1. L12 TaRh3 (space group Pm-3m, no. 221): MS-PBEl DOS within ~0.4 eV of E_F 0.501 states/eV per atom